MnFePt2 in Pmmm | r2SCAN meta-GGA | net moment 0.00 μB/atom